First-principles data

Compound; Space group; Theory; r2SCAN+SOC band gap [eV]
WBaS4; #14; r2SCAN + SOC; 2.01
LaLiPH; #129; r2SCAN + SOC; 0.77
cesium tetrabromogallate; #62; r2SCAN + SOC; 3.95
Cs2CaV2O7; P21/c; r2SCAN + SOC; 3.86
CdTl3Cs3Br8; #166; r2SCAN + SOC; 3.38
Au2NaPSe4; #23; r2SCAN + SOC; 1.07
ScPbTlCl6; #163; r2SCAN + SOC; 3.46
K3SbTe3; #198; r2SCAN + SOC; 1.79
In2CaSe4; #63; r2SCAN + SOC; 0.51
PdFr2Br6; #225; r2SCAN + SOC; 0.79
calcium zirconate; #167; r2SCAN + SOC; 4.46
C4H8ClLiO2; P212121; r2SCAN + SOC; 6.05